formula	space group	case	functional	valence band maximum below the vacuum level [eV]
BaP4Te2	Pnma	(001) surface, ending in P over P and BaTe, from the bulk band edges	r2SCAN+rVV10	5.06
K6AsBi	P-6m2	(11-20) surface, 14.9 Å film	HSE	2.75
RbSrCl2Br	P4/mbm, No. 127	(101)-oriented surface, film thickness 4.7 Å	GGA-PBEsol	6.79
BaSrMnSe3	Pnma, No. 62	(101)-oriented surface, outermost layer Mn, subsurface 3 Se, from the bulk band edges	HSE	5.40